Simulation summary

GFN1-xTB (tight binding) gives SnSi2 (space group C2/m) a cell volume V (12 atoms) of 298.3 Å³.

r2SCAN gives Cr<sub>2</sub>Cu<sub>2</sub>Sr<sub>3</sub>O<sub>5</sub>S<sub>2</sub> (space group I4/mmm) a unit cell volume of 394.5 Å³, a number of atoms in the cell of 28 and a volume per atom of 14.09 Å³.

r2SCAN predicts that Ag<sub>2</sub>Cu<sub>5</sub> (space group I4/mmm) has a conventional cell volume (Z = 2) of 184.0 Å³.

r2SCAN+D3(BJ)-ATM+SOC predicts that Mg4PtCu (space group I422) has a cell volume (Z = 2) of 214.2 Å³ and a volume per atom of 17.85 Å³.

PET-MAD-S 1.6 (machine-learned potential) gives BaGa3Si (space group I4mm) a volume of the conventional unit cell (10 atoms) of 218.0 Å³.

r2SCAN+rVV10 predicts that TaNaCs<sub>2</sub>Te<sub>4</sub> (space group I-42m) has a volume of the conventional unit cell (16 atoms) of 649.3 Å³.

revPBE predicts that In<sub>2</sub>SrAs<sub>2</sub> (space group P6<sub>3</sub>/mmc) has a volume of the unit cell (Z = 2) of 301.7 Å³.

PET-OMAD-S (machine-learned potential) predicts that MoAlN2 (space group P3m1) has a unit cell volume of 44.07 Å³ and a number of formula units Z of 1.

r2SCAN gives CsRbRhCl4Br2 (space group I-4m2) a unit cell volume of 538.4 Å³ and a number of atoms in the cell of 18.

r2SCAN predicts that Zr<sub>2</sub>Be<sub>3</sub>O<sub>7</sub> (space group P-42<sub>1</sub>m) has a cell volume V (24 atoms) of 220.6 Å³.

PET-MAD-S 1.6 (machine-learned potential) predicts that Al<sub>2</sub>LiSc<sub>3</sub> (space group P4/mmm) has a volume of the unit cell of 121.2 Å³ and a number of atoms in the cell of 6.

LDA gives GaIn<sub>3</sub>P<sub>4</sub> (space group P-43m) a unit cell volume of 186.5 Å³, a number of formula units Z of 1 and a volume per atom of 23.31 Å³.

r2SCAN predicts that SnAlZn<sub>2</sub>Ba (space group Fmm2) has a cell volume (20 atoms) of 482.4 Å³.

PBEsol gives HfCs<sub>2</sub>Cl<sub>4</sub>Br<sub>2</sub> (space group C2/m) a conventional cell volume of 571.7 Å³, a number of formula units Z of 2 and a volume per atom of 31.76 Å³.

r2SCAN predicts that Ti4SnSiC2 (space group P-6m2) has a unit cell volume of 111.0 Å³ and a number of formula units Z of 1.

r2SCAN gives Mo<sub>6</sub>BiY<sub>11</sub>Ba<sub>18</sub>O<sub>54</sub> (space group C2/m) a cell volume (Z = 2) of 2790 Å³.